According to SevenNet-l3i5 (machine-learned potential), Cs3Na3As2 [No. 166] has a unit-cell volume (hexagonal axes) of 993.8 Å³, a number of formula units Z of 3 and a volume per atom of 41.41 Å³.

According to r2SCAN+rVV10, BaPt4Ge12 [Im-3] has a unit cell volume (Z = 2) of 655.2 Å³ and a volume per atom of 19.27 Å³.

According to r2SCAN+U, BaCuP2O7 [No. 2] has a cell volume V of 285.3 Å³ and a number of formula units Z of 2.

At the PBE level, Ba2BiNbO6 [No. 123] shows a unit cell volume of 164.1 Å³, a number of atoms in the cell of 10 and a volume per atom of 16.41 Å³.

According to r2SCAN+rVV10, K5I4Br [C2/m] has a volume of the unit cell of 825.8 Å³ and a number of formula units Z of 2.

At the r2SCAN level, NaLiMg2Al(PO4)3 [No. 45] shows a unit cell volume of 1546 Å³ and a number of atoms in the cell of 160.

At the r2SCAN level, Ag5Au2Al [No. 55] shows a unit cell volume of 272.2 Å³ and a number of formula units Z of 2.

At the r2SCAN level, Mo2Ru7Co3 [No. 6] (remark: doubtful) shows a cell volume (Z = 1) of 157.7 Å³.

At the r2SCAN level, CaGaCH [P4/nmm] shows a unit-cell volume (Z = 2) of 104.7 Å³ and a volume per atom of 13.09 Å³.

At the LDA level, BiAlS3 [No. 161] shows a conventional cell volume (hexagonal axes, 30 atoms) of 612.4 Å³ and a volume per atom of 20.41 Å³.

At the PBE level, ordered Ga0.2Al0.8P [No. 119] shows a cell volume of 417.3 Å³ and a number of atoms in the cell of 20.

At the PET-OMAD-S (machine-learned potential) level, potassium germanium iodide (KGeI3) [No. 160] shows a unit cell volume (hexagonal axes, Z = 3) of 607.5 Å³ and a volume per atom of 40.50 Å³.

At the PBEsol level, ordered Hf0.25Zr0.75O2 [No. 111] shows a unit-cell volume (12 atoms) of 132.3 Å³.

According to PET-OMAD-S (machine-learned potential), rock-salt TaC [Fm-3m] has a unit cell volume of 87.53 Å³ and a number of atoms in the cell of 8.

At the r2SCAN level, Zn3Mn4GeN8 [No. 160] shows a unit-cell volume (hexagonal axes) of 539.0 Å³ and a number of formula units Z of 3.

According to MACE-MPA-0 (machine-learned potential), MnCuZn6 [No. 225] (remark: not the ground state) has a unit cell volume (32 atoms) of 445.3 Å³.

At the r2SCAN+rVV10 level, BaAuBi [P-6m2] shows a conventional cell volume (3 atoms) of 97.71 Å³.

According to r2SCAN, YCuGa4 [No. 63] has a unit cell volume (Z = 4) of 417.8 Å³.

At the WC level, scandium aluminate (ScAlO3) [No. 140] shows a cell volume V of 187.7 Å³, a number of formula units Z of 4 and a volume per atom of 9.385 Å³.

According to r2SCAN, CaCu2GeSi [No. 107] has a unit cell volume (Z = 2) of 166.2 Å³.

According to r2SCAN, Tb5Zn2Sb [No. 140] has a unit cell volume of 837.4 Å³ and a number of formula units Z of 4.

According to r2SCAN, KNb8O14 [No. 194] has a unit cell volume of 603.1 Å³ and a number of formula units Z of 2.

According to PBEsol, ZrAgAl [No. 38] (remark: doubtful: it relaxed to a cell whose proportions differ from the given one's by over 8%) has a unit cell volume of 109.0 Å³, a number of atoms in the cell of 6 and a volume per atom of 18.17 Å³.

At the PBE level, B20 manganese monogermanide shows a cell volume V (Z = 4) of 107.7 Å³.